According to r2SCAN+rVV10, InGa$_3$Te$_4$ [P2$_1$/c] has a unit cell volume of 1016 Å³ and a number of atoms in the cell of 32.
At the r²SCAN level, PuAg$_2$ [Immm] shows a volume of the unit cell (Z = 4) of 258.7 Å³.